DFT results

formula  symmetry  system  theory  MLIP-predicted mean relative line width of the phonon modes at room temperature from the Peierls-Boltzmann equation [%]
Ag2BaSiTe4  I-42m  temperature: 300  Boltzmann equation in PET-MAD, on a structure that the potential relaxed and DFT didn't  8.60